Simulation summary

Compound & Space group & Theory & Result \\
\hline
Hf2In9Zr & #69 & r2SCAN & cell volume (Z = 4) 1064 Å³ \\
ε-tantalum nitride & #189 & MACE-MPA-0 (machine-learned potential) & cell volume 66.97 Å³; number of formula units Z 3 \\
half-Heusler BiNiTm & - & PBEsol & cell volume (12 atoms) 261.2 Å³ \\
CsCl-type cobalt monosilicide & - & r2SCAN & cell volume 21.31 Å³; number of formula units Z 1 \\
Ba3MgTe2S3 & P63/m & r2SCAN+rVV10 & cell volume (18 atoms) 542.5 Å³ \\
Mg3Se5Ti & #115 & r2SCAN+rVV10 & cell volume 220.6 Å³; number of formula units Z 1; volume per atom 24.51 Å³ \\
HfVW2 & #65 & LDA & cell volume (Z = 2) 124.9 Å³; volume per atom 15.62 Å³ \\
HgMgN2Sr & #107 & HSE12s & cell volume 172.8 Å³; number of formula units Z 2 \\